{"compound": "CdRa₃Si₂O₈", "space_group": "No. 164", "method": "r²SCAN", "electron density of states mass [m_e]": 0.38, "effective density of conduction states at 300 K [per cm³]": 5.8e+18, "distance to the next conduction band [eV]": 1.69, "hole mass [m_e]": 3.5, "hole density of states mass [m_e]": 7.6, "effective density of valence states at 300 K [per cm³]": 5.3e+20}
{"compound": "Na₂BSO₄F₃", "space_group": "No. 2", "method": "r²SCAN", "electron density of states mass [m_e]": 0.58, "effective density of conduction states at 300 K [per cm³]": 1.1e+19, "distance to the next conduction band [eV]": 2.29, "hole density of states mass [m_e]": 27, "effective density of valence states at 300 K [per cm³]": 3.5e+21, "distance to the next valence band [eV]": 0.00}
{"compound": "CdK₃Cs₃Cl₈", "space_group": "No. 166", "method": "r2SCAN+rVV10", "electron density of states mass [m_e]": 0.54, "effective density of conduction states at 300 K [per cm³]": 1e+19, "distance to the next conduction band [eV]": 1.39, "hole mass [m_e]": 29, "hole density of states mass [m_e]": 20, "effective density of valence states at 300 K [per cm³]": 2.2e+21}
{"compound": "BiCa₂SrN", "space_group": "No. 123", "method": "r2SCAN+rVV10", "electron density of states mass [m_e]": 0.33, "effective density of conduction states at 300 K [per cm³]": 4.7e+18, "distance to the next conduction band [eV]": 0.00, "hole mass [m_e]": 0.25, "hole density of states mass [m_e]": 0.29, "effective density of valence states at 300 K [per cm³]": 3.9e+18}
{"compound": "AlWO4", "space_group": "Cmmm", "method": "r2SCAN+U", "electron density of states mass [m_e]": 6.5, "effective density of conduction states at 300 K [per cm³]": 4.1e+20, "distance to the next conduction band of its spin [eV]": 0.14, "hole mass [m_e]": 2.1, "hole density of states mass [m_e]": 7.1, "effective density of valence states at 300 K [per cm³]": 4.8e+20}
{"compound": "CsTcS₂O₈", "space_group": "No. 147", "method": "r²SCAN", "electron density of states mass [m_e]": 6.2, "effective density of conduction states at 300 K [per cm³]": 3.9e+20, "distance to the next conduction band of its spin [eV]": 0.18, "distance to the conduction bottom of the other spin [eV]": 1.31, "hole mass [m_e]": 14, "hole density of states mass [m_e]": 9.0}
{"compound": "Ta₂O₅", "space_group": "No. 12", "method": "r²SCAN", "electron density of states mass [m_e]": 0.87, "effective density of conduction states at 300 K [per cm³]": 2e+19, "distance to the next conduction band [eV]": 0.88, "hole mass [m_e]": 1.5, "hole density of states mass [m_e]": 1.6, "effective density of valence states at 300 K [per cm³]": 4.9e+19}
{"compound": "Mo₂WTe₆", "space_group": "No. 156", "method": "r2SCAN+rVV10", "electron density of states mass [m_e]": 2.2, "effective density of conduction states at 300 K [per cm³]": 8.1e+19, "distance to the next conduction band [eV]": 0.00, "hole mass [m_e]": 0.88, "hole density of states mass [m_e]": 1.6, "effective density of valence states at 300 K [per cm³]": 5e+19}
{"compound": "Sb₄S₅Cl₂", "space_group": "No. 62", "method": "r2SCAN+rVV10", "electron density of states mass [m_e]": 0.61, "effective density of conduction states at 300 K [per cm³]": 1.2e+19, "distance to the next conduction band [eV]": 0.04, "hole mass [m_e]": 1.2, "hole density of states mass [m_e]": 2.0, "effective density of valence states at 300 K [per cm³]": 7.2e+19}
{"compound": "MnY₆Si₂S₁₄", "space_group": "No. 143", "method": "r²SCAN", "electron density of states mass [m_e]": 1.5, "effective density of conduction states at 300 K [per cm³]": 4.6e+19, "distance to the next conduction band of its spin [eV]": 0.08, "hole mass [m_e]": 6.0, "hole density of states mass [m_e]": 6.4, "effective density of valence states at 300 K [per cm³]": 4.1e+20}
{"compound": "V₄CoNiO₁₂", "space_group": "No. 1", "method": "r2SCAN+U", "electron density of states mass [m_e]": 8.6, "effective density of conduction states at 300 K [per cm³]": 6.3e+20, "distance to the next conduction band of its spin [eV]": 0.01, "distance to the conduction bottom of the other spin [eV]": 0.03, "hole mass [m_e]": 6.8, "hole density of states mass [m_e]": 5.4}
{"compound": "ReKRbH₉", "space_group": "No. 62", "method": "r²SCAN", "electron density of states mass [m_e]": 7.0, "effective density of conduction states at 300 K [per cm³]": 4.6e+20, "distance to the next conduction band [eV]": 0.00, "hole mass [m_e]": 13, "hole density of states mass [m_e]": 19, "effective density of valence states at 300 K [per cm³]": 2.2e+21}
{"compound": "RhCoZnO₄", "space_group": "No. 74", "method": "r2SCAN+U", "electron density of states mass [m_e]": 0.81, "effective density of conduction states at 300 K [per cm³]": 1.8e+19, "distance to the next conduction band [eV]": 0.45, "hole mass [m_e]": 1.9, "hole density of states mass [m_e]": 1.8, "effective density of valence states at 300 K [per cm³]": 6.3e+19}
{"compound": "VKCl₂F", "space_group": "No. 123", "method": "r2SCAN+U", "electron density of states mass [m_e]": 4.4, "effective density of conduction states at 300 K [per cm³]": 2.3e+20, "distance to the next conduction band of its spin [eV]": 0.46, "hole mass [m_e]": 9.0, "hole density of states mass [m_e]": 18, "effective density of valence states at 300 K [per cm³]": 2e+21}
{"compound": "PuLi₃Cl₈", "space_group": "No. 166", "method": "r2SCAN+rVV10", "electron density of states mass [m_e]": 21, "effective density of conduction states at 300 K [per cm³]": 2.3e+21, "distance to the next conduction band of its spin [eV]": 0.18, "hole mass [m_e]": 7.2, "hole density of states mass [m_e]": 21, "effective density of valence states at 300 K [per cm³]": 2.4e+21}
{"compound": "Li₃InAs₂O₈", "space_group": "No. 12", "method": "r²SCAN", "electron density of states mass [m_e]": 0.46, "effective density of conduction states at 300 K [per cm³]": 7.8e+18, "distance to the next conduction band [eV]": 2.39, "hole mass [m_e]": 2.7, "hole density of states mass [m_e]": 7.0, "effective density of valence states at 300 K [per cm³]": 4.7e+20}
{"compound": "C₁₉H₁₃Br₂N₃O₂", "space_group": "No. 15", "method": "r2SCAN+rVV10", "electron density of states mass [m_e]": 9.0, "effective density of conduction states at 300 K [per cm³]": 6.8e+20, "distance to the next conduction band [eV]": 0.00, "hole mass [m_e]": 6.1, "hole density of states mass [m_e]": 7.6, "effective density of valence states at 300 K [per cm³]": 5.3e+20}
{"compound": "CeNaK₂Cl₆", "space_group": "No. 14", "method": "r2SCAN+U", "electron density of states mass [m_e]": 32, "effective density of conduction states at 300 K [per cm³]": 4.5e+21, "distance to the next conduction band of its spin [eV]": 0.00, "distance to the conduction bottom of the other spin [eV]": 0.84, "hole density of states mass [m_e]": 25, "effective density of valence states at 300 K [per cm³]": 3.2e+21}
{"compound": "AlCd₂LiTe₄", "space_group": "No. 82", "method": "r2SCAN+rVV10", "electron density of states mass [m_e]": 0.18, "effective density of conduction states at 300 K [per cm³]": 1.9e+18, "distance to the next conduction band [eV]": 0.73, "hole mass [m_e]": 0.70, "hole density of states mass [m_e]": 1.8, "effective density of valence states at 300 K [per cm³]": 6.1e+19}
{"compound": "HoPmRb₂S₄", "space_group": "No. 10", "method": "r2SCAN+rVV10", "electron density of states mass [m_e]": 1.1, "effective density of conduction states at 300 K [per cm³]": 3e+19, "distance to the next conduction band [eV]": 0.01, "hole mass [m_e]": 0.89, "hole density of states mass [m_e]": 1.7, "effective density of valence states at 300 K [per cm³]": 5.6e+19}
{"compound": "LiRuCl2F4", "space_group": "P-421m", "method": "r2SCAN+rVV10", "electron density of states mass [m_e]": 7.5, "effective density of conduction states at 300 K [per cm³]": 5.2e+20, "distance to the next conduction band of its spin [eV]": 0.03, "hole mass [m_e]": 16, "hole density of states mass [m_e]": 9.6, "effective density of valence states at 300 K [per cm³]": 7.5e+20}
{"compound": "ScAsS3", "space_group": "Pnma", "method": "r2SCAN+rVV10", "electron density of states mass [m_e]": 2.2, "effective density of conduction states at 300 K [per cm³]": 8e+19, "distance to the next conduction band [eV]": 0.00, "hole mass [m_e]": 1.2, "hole density of states mass [m_e]": 1.8, "effective density of valence states at 300 K [per cm³]": 6.1e+19}
{"compound": "Si(NH3)2F4", "space_group": "P21/c", "method": "r2SCAN+rVV10", "electron density of states mass [m_e]": 0.56, "effective density of conduction states at 300 K [per cm³]": 1.1e+19, "distance to the next conduction band [eV]": 2.28, "hole mass [m_e]": 3.7, "hole density of states mass [m_e]": 4.6, "effective density of valence states at 300 K [per cm³]": 2.5e+20}
{"compound": "ZnGaAlS4", "space_group": "I-4", "method": "r²SCAN", "electron density of states mass [m_e]": 0.29, "effective density of conduction states at 300 K [per cm³]": 3.9e+18, "distance to the next conduction band [eV]": 0.14, "hole mass [m_e]": 1.2, "hole density of states mass [m_e]": 2.9, "effective density of valence states at 300 K [per cm³]": 1.2e+20}